Calculated properties

We ran MACE-MPA-0 (machine-learned potential) on PScY [I4/mmm] and found that its volume of the unit cell is 249.0 Å³, its number of formula units Z is 4 and its volume per atom is 20.75 Å³. We ran WC on CdHg2Te3 [P3m1] and found that its volume of the unit cell (Z = 1) is 212.0 Å³. We ran PET-OMat-S (machine-learned potential) on Co₂Ge₂Lu [Fmmm] and found that its volume of the unit cell (Z = 4) is 308.8 Å³. We ran r2SCAN on SrY4Au5 [P4/mmm] and found that its volume of the unit cell is 238.9 Å³ and its number of formula units Z is 1. When CdLiO₃Tl [Pmn2₁] is calculated with r2SCAN, the volume of the unit cell (12 atoms) is 148.7 Å³ and the volume per atom is 12.39 Å³. When H₄LiNa₃ [Pm3̄m] is calculated with PW91, the volume of the unit cell is 103.6 Å³ and the number of atoms in the cell is 8. When Co₂Sc₃ [C2/m] is calculated with r2SCAN, the volume of the unit cell is 361.8 Å³ and the number of formula units Z is 4. When CuIn₅O₈ [F4̄3m] is calculated with PBE, the volume of the unit cell is 772.6 Å³ and the number of atoms in the cell is 56. We ran PBEsol on K₂PdTe₂ [Cmc2₁] and found that its volume of the unit cell is 654.4 Å³, its number of formula units Z is 4 and its volume per atom is 32.72 Å³. We ran r²SCAN+rVV10 on MoSe₂Te₂W [P3m1] and found that its volume of the unit cell is 138.5 Å³ and its number of atoms in the cell is 6. When BiLiRb₄Se [R3m] is calculated with HSE06, the volume of the unit cell (hexagonal axes, 21 atoms) is 971.9 Å³. We ran MACE-MPA-0 (machine-learned potential) on monoclinic Li₂O₃Zr and found that its volume of the unit cell (24 atoms) is 251.5 Å³. When CuFe₂Zr₃ [P4/mmm] is calculated with SevenNet-l3i5 (machine-learned potential), the volume of the unit cell is 100.6 Å³, the number of atoms in the cell is 6 and the volume per atom is 16.77 Å³. When Al₅As₅Be₂Te₅Zn₃ [P4̄] is calculated with r2SCAN, the volume of the unit cell (Z = 4) is 1956 Å³. When HfTi₂W₈Zr [P3m1] is calculated with r2SCAN, the volume of the unit cell is 213.4 Å³, the number of atoms in the cell is 12 and the volume per atom is 17.78 Å³. When FeRh₃ [P6₃/mmc] is calculated with r2SCAN (remark: not the ground state), the volume of the unit cell (8 atoms) is 108.1 Å³ and the volume per atom is 13.51 Å³. When TaW₆ [C2/m] is calculated with EAM (force field), the volume of the unit cell (14 atoms) is 225.3 Å³. We ran r2SCAN on Ta2Ru [Fmmm] and found that its volume of the unit cell is 197.6 Å³, its number of formula units Z is 4 and its volume per atom is 16.47 Å³. We ran r2SCAN on Mg5Au4Ga4 [I4/m] and found that its volume of the unit cell (26 atoms) is 483.1 Å³. We ran r²SCANh on C₄GePb₂Si₂Sn [P1] and found that its volume of the unit cell is 160.3 Å³ and its number of formula units Z is 1. When S₂SeSn₃ [P3̄m1] is calculated with PBEsol, the volume of the unit cell is 147.3 Å³, the number of atoms in the cell is 6 and the volume per atom is 24.54 Å³. We ran r²SCAN+rVV10 on BaPbSnTeSe2 [Pmn21] and found that its volume of the unit cell is 391.9 Å³ and its number of formula units Z is 2. We ran PET-MAD-S 1.6+D3(BJ) (machine-learned potential) on Ag₂GeMgTe₄ [Ama2] and found that its volume of the unit cell (Z = 4) is 1003 Å³. When BaGaZn [P6̄m2] is calculated with r2SCAN, the volume of the unit cell (Z = 1) is 85.86 Å³ and the volume per atom is 28.62 Å³. We ran PET-OMat-S (machine-learned potential) on AlGaTi₁₀ [C2/m] and found that its volume of the unit cell is 404.5 Å³ and its number of atoms in the cell is 24. We ran r2SCAN on BiCs₂F₆Li [Fm3̄m] and found that its volume of the unit cell is 705.6 Å³, its number of atoms in the cell is 40 and its volume per atom is 17.64 Å³. We ran r²SCAN+rVV10 on PbCuTaS4 [I-4] and found that its volume of the unit cell (14 atoms) is 322.0 Å³. When CdMg₃Zn [Imm2] is calculated with PET-OMat-S (machine-learned potential), the volume of the unit cell is 213.6 Å³ and the number of atoms in the cell is 10. We ran LDA on tetragonal AgInSe₂ and found that its volume of the unit cell (Z = 4) is 432.2 Å³. When Mo₂SSe₂Te [Pm] is calculated with SevenNet-l3i5+D3(BJ) (machine-learned potential), the volume of the unit cell is 121.8 Å³ and the number of atoms in the cell is 6. We ran PET-OMat-S (machine-learned potential) on RuW₂ [Cmmm] and found that its volume of the unit cell (12 atoms) is 186.4 Å³. When fluorite-type Cl₂Sr is calculated with PBEsol, the volume of the unit cell is 329.6 Å³ and the number of atoms in the cell is 12.